First-principles data

Calculations on Bi3InSi6O18 [P3, No. 143] with a fit to the RPA's screening (on r²SCAN's bands) yield a screening wavenumber of 1.34 Å⁻¹.